Computed values

With DFT-r2SCAN, we obtain for Sr2MgO2ClBr (I4mm) a lowest optical phonon at the zone centre (negative if imaginary) of 86.30 cm⁻¹, a mean electronic relative permittivity of 3.331, a long-wavelength refractive index (mean over directions) of 1.825 and a birefringence (extraordinary less ordinary index) of 0.033. With r2SCAN+U, we obtain for LiFeMoO4Cl (P21/m) an electrons per atom (filled shells, Cl 3p) of 5.7 and a band centre from the valence band top (filled shells, Cl 3p) of -2.79 eV. With DFT-r2SCAN, we obtain for Rh substituting for Sn in NiAs-type SnCu (P63/mmc) (1 in 16) a density of states within about 0.4 eV of the Fermi level of 0.358 states/eV per atom. Calculations on zinc-blende ZnSe with HSE12s yield a theoretical smallest direct gap of 2.628 eV. As measured, it has a band gap of 2.7 eV (bulk). Calculations on Mn7SiO12 (I41/acd) with DFT-PBE yield a theoretical least direct gap of 0.18 eV. With DFT-HSE06, we obtain for Sr2VPtO6 (Fm-3m) a theoretical band gap of 0.00 eV. Calculations on Fr2MnI6 (Fm-3m) with r2SCAN+U+rVV10 yield a unscreened plasma energy of free electrons of 1.45 eV, a lowest plasmon of 1.33 eV, a width of clear window above plasmon of 0.00 eV, a sunlight absorbed by an opaque piece of 79 %, a daylight through a 10 nm film of 88 % and a mean interband ε2 from 800 to 2500 nm of 7.1. Calculations on Hg3(BO3)2 (R-3c) with r2SCAN+rVV10 yield a bulk modulus of 52 GPa. With r2SCAN+rVV10, we obtain for Cs2PbBr3F (Immm) a distance to the next valence band of 1.54 eV. With r2SCAN+U, we obtain for MgCrF4 (C2/c) a mean on site force constant (Mg) of 189 N/m, a mean on site force constant (Cr) of 239 N/m and a mean on site force constant (F) of 125 N/m. Calculations on CdBeTe2 (Pmc21) with r2SCAN+rVV10 and r2SCAN yield a strongest infrared line of 365 cm-1, a strongest infrared line's intensity of 361 km/mol, a total infrared intensity of 1101 km/mol and a highest polar longitudinal frequency of 478 cm-1. Calculations on ordered Sc0.25In0.25Al0.5N (P2/m) (at 2 GPa) with DFT-r2SCAN yield a volume of 10.1 Å³ per atom. With DFT-r2SCAN, we obtain for SrMg3TiN4 (I41/a) a quadrupole coupling size (Ti) of 28.7 MHz and a highest NQR line (Ti) of 5.87 MHz. Calculations on Hf0.93La0.07O1.965 glass with r2SCAN+rVV10 (remark: a learned potential made the glass; this method failed its lab check; its conductivities tend to be low) yield a Allen-Feldman thermal conductivity (100 K) of 0.427 W/(m K), a Allen-Feldman thermal conductivity (150 K) of 0.583 W/(m K), a Allen-Feldman thermal conductivity (200 K) of 0.702 W/(m K), a Allen-Feldman thermal conductivity (250 K) of 0.788 W/(m K), a Allen-Feldman thermal conductivity (400 K) of 0.927 W/(m K) and a Allen-Feldman thermal conductivity (500 K) of 0.970 W/(m K). Calculations on ScTi2Zn3 (P4/mmm) with DFT-r2SCAN yield a colour CIELAB (L*) of 77, a colour CIELAB (a*) of 1, a colour CIELAB (b*) of 2 and a colour CIELAB (C*) of 2. Calculations on the (101) surface plane of chalcopyrite CuBTe2 with r2SCAN+rVV10 yield a surface energy of 0.66 J/m².